Simulation summary

## Gd₃CoGe₂ (Pnma)
r2SCAN results
magnetic moment: 21.03 μB per formula unit

## Rb₁₃K₄CuC₁₈O₁₈N₁₈ (C2)
r2SCAN results
magnetic moment per formula unit: 0.00 μB

## Cs₂RbIn₂AlSe₆ (C2)
r²SCAN+rVV10 results
magnetic moment: 0.00 μB/formula unit

## LaSbCN₂ (P2₁/m)
PBEsol results
magnetic moment per formula unit: 0.00 μB

## ScGaN2 (Pmc21)
HSE06 results
magnetic moment per formula unit: 0.00 μB

## Ti₂Fe₄Al₃ (P3̄m1)
r2SCAN results
magnetic moment: 1.00 μB/formula unit

## Sr₈Bi₆PaSbO₂₄ (P1̄)
HSE06 results
total spin moment: 0.00 μB per formula unit

## PdVF₆ (P1̄)
r²SCAN+U results
net magnetic moment per formula unit: 0.00 μB